DFT results

Cu2SiTe3 (No. 36) by HSE06 -> unit-cell volume (24 atoms) 631.9 Å³